DFT results

tetragonal AlCaInTe₄ in P4/nbm by GGA-PBEsol (remark: doubtful) → static dielectric constant 16.1
rhombohedral Li₄N₂Zn in R-3m by GGA-PBEsol → static dielectric constant 9.8
ZrTiPt2Si2 in P-4m2 by r²SCAN → static dielectric constant 20.5
wolframite-type GaNbO₄ by r²SCAN → static dielectric constant 24.9
monoclinic BF₅Ni in C2/c by r²SCAN+U and HSE06 → static dielectric constant 3.9
full-Heusler AlFe₂Ta by r²SCAN → static dielectric constant 48.8
Li2AgAsS4 in I-42m, +4.5% biaxial strain in the (100) plane, other dimensions held by GGA-PBEsol → static dielectric constant 9.1
CsAcF4 in P4/mmm by GGA-PBEsol → static dielectric constant 7.7
monoclinic Cu₂InO₁₆ScW₄ in C2 by r²SCAN+D3(BJ) (remark: doubtful) → static dielectric constant 19.0
rhombohedral CaMg₂O₆W in R3 by r²SCAN+D3(BJ) → static dielectric constant 14.0
monoclinic BrInTe in P2₁/c by r²SCAN and r²SCAN+rVV10 → static dielectric constant 10.3
rhombohedral Al₂MgS₂Se₂ in R-3m by r²SCAN and r²SCAN+rVV10 → static dielectric constant 7.9
rhombohedral B₆CdO₁₈Sr₆Zr in R-3 by r²SCAN → static dielectric constant 12.1
monoclinic AlInSTe in Pm by GGA-PBEsol → static dielectric constant 21.1
monoclinic PbS in P2₁/m, external pressure of 1.5 GPa by GGA-PBEsol (remark: doubtful) → static dielectric constant 34.0 [measured: PbS (Fm-3m) at ambient pressure: static permittivity 169 (298 K)]
CaMg2Al2N4 in Cm by r²SCAN → static dielectric constant 15.0